* Mg₃Au₂Zn₄ (No. 12): r2SCAN imaginary part of the interband dielectric function at 0.5 eV 87, imaginary part of the interband dielectric function at 0.75 eV 40, imaginary part of the interband dielectric function at 1 eV 35, imaginary part of the interband dielectric function at 1.25 eV 30, imaginary part of the interband dielectric function at 1.5 eV 22, imaginary part of the interband dielectric function at 2 eV 15
* BiSc₆Se₃S₂ (No. 12): r2SCAN imaginary part of the interband dielectric function at 0.5 eV 54, imaginary part of the interband dielectric function at 0.75 eV 49, imaginary part of the interband dielectric function at 1 eV 23, imaginary part of the interband dielectric function at 1.25 eV 13, imaginary part of the interband dielectric function at 1.5 eV 11, imaginary part of the interband dielectric function at 2 eV 6.2